formula  symmetry  method  result
PdGaO2  R-3m  MS-B86bl  unit cell volume (hexagonal axes, 12 atoms) 138.3 Å³; volume per atom 11.53 Å³
Zr5AgIn2  I4/mcm  r2SCAN  volume of the unit cell 710.1 Å³; number of formula units Z 4
Ca2SnPF3  Pmmn  r2SCAN  unit cell volume (14 atoms) 244.7 Å³
PbVO3Cl  Pnma  PBE  conventional cell volume 419.0 Å³; number of atoms in the cell 24
Ge2Po3  R-3m  r2SCAN  unit cell volume (hexagonal axes) 447.8 Å³; number of formula units Z 3
Ca2MgNi4Al3  P-4m2  r2SCAN  cell volume V (10 atoms) 172.1 Å³
In4PAs2Sb  Pm  PET-MAD-S 1.6 (machine-learned potential)  cell volume (8 atoms) 234.0 Å³
Mo2Ag2NiAl3  P4mm  EAM (force field)  conventional cell volume (8 atoms) 131.0 Å³; volume per atom 16.37 Å³